Computed values

When MgHfAgB3 (space group R-3m) is calculated with r2SCAN, the volumetric mass density is 7.92 g/cm³, the energy above the convex hull of competing phases is 50 meV atom⁻¹, the atomisation energy per atom is 5.50 eV/atom and the electronic DOS g(EF) is 0.12 per eV per atom.
When Hg4ZnSTe4 (space group Cm) is calculated with r2SCAN, the volumetric mass density is 7.351 g/cm³, the avg. NN distance rNN is 2.650 Å, the a is 14.85 Å, the b lattice parameter is 4.496 Å, the unit cell dimension c is 10.96 Å and the angle between the a and c axes of the conventional cell is 119.4 deg.
When amorphous Ti51Ba49 oxide is calculated with r2SCAN+rVV10 (remark: a learned potential made the glass), the specific mass is 4.67 g/cm³.
We ran r2SCAN on Y2HfIn2 (space group Immm) and found that its volumetric mass density is 7.178 g/cm³, its avg. NN distance rNN is 3.031 Å, its a is 4.477 Å, its b lattice parameter is 6.530 Å, its unit cell dimension c is 9.273 Å and its mean bond length between the Hf site and its 4 nearest neighbours is 2.887 Å.
We ran r2SCAN+rVV10 on Ag5PTe2Se4 (space group Amm2) and found that its volumetric mass density is 6.43 g/cm³.
We ran r2SCAN on Ni6B5 (space group C2/c) and found that its volumetric mass density is 7.54 g/cm³, its energy above the convex hull of competing phases is 8 meV atom⁻¹, its atomisation energy per atom is 5.61 eV/atom and its electronic DOS g(EF) is 0.38 per eV per atom.
In experiments on Ca2SnS4 (orthorhombic, Pnma), the density is 2.9256 g/cm³ (calculated from X-ray cell). When Ca2SnS4 (space group Pmn21) is calculated with r2SCAN+rVV10, the volumetric mass density is 2.99 g/cm³, the energy above the convex hull of competing phases is 110 meV atom⁻¹ and the atomisation energy per atom is 4.42 eV/atom.
When MgInGaF6 (space group Pnma) is calculated with r2SCAN, the volumetric mass density is 3.99 g/cm³, the energy above the convex hull of competing phases is 0 meV atom⁻¹ and the atomisation energy per atom is 4.34 eV/atom.
When Co5Ga (space group C2/m) is calculated with r2SCAN, the volumetric mass density is 8.93 g/cm³, the atomisation energy per atom is 4.43 eV/atom and the electronic DOS g(EF) is 0.71 per eV per atom.
We ran r2SCAN on TaFe4Si (space group Cmc21) and found that its volumetric mass density is 9.54 g/cm³, its energy above the convex hull of competing phases is 26 meV atom⁻¹, its atomisation energy per atom is 5.46 eV/atom and its electronic DOS g(EF) is 0.35 per eV per atom.
We ran r2SCAN on Hf4Ti4Ni3Pd (space group Pm) and found that its volumetric mass density is 9.713 g/cm³, its avg. NN distance rNN is 2.484 Å, its a is 6.426 Å, its b lattice parameter is 4.249 Å, its unit cell dimension c is 7.438 Å and its angle between the a and c axes of the conventional cell is 90.23 deg.
We ran r2SCAN on ZrNbAu2Ge4 (space group P4mm) and found that its volumetric mass density is 10.3 g/cm³.
When Ra6IrAg (space group R3) is calculated with r2SCAN, the volumetric mass density is 5.93 g/cm³, the atomisation energy per atom is 2.48 eV/atom and the electronic DOS g(EF) is 0.342 per eV per atom.
We ran r2SCAN+rVV10 on AgBiSnTe3 (space group P21/m) and found that its volumetric mass density is 7.35 g/cm³.
We ran r2SCAN+rVV10 on K2ZnSi2O6 (space group C2221) and found that its volumetric mass density is 3.19 g/cm³, its energy above the convex hull of competing phases is -19 meV atom⁻¹ and its atomisation energy per atom is 5.36 eV/atom.
In experiments on ZnTiO3 (R-3), the density is 5.12 g/cm³ (298 K). When ZnTiO3 (space group Ima2) is calculated with r2SCAN, the volumetric mass density is 4.85 g/cm³, the energy above the convex hull of competing phases is 38 meV atom⁻¹ and the atomisation energy per atom is 5.56 eV/atom.